| compound | symmetry | functional | Vickers hardness (empirical estimate) [GPa] | longitudinal speed of sound in a polycrystal [km/s] | transverse speed of sound in a polycrystal [km/s] | elastic Debye temperature [K] |
|---|---|---|---|---|---|---|
| GaB3N4 | Cm | DFT-PBEsol | 32.28 | 11.35 | 6.839 | 1167 |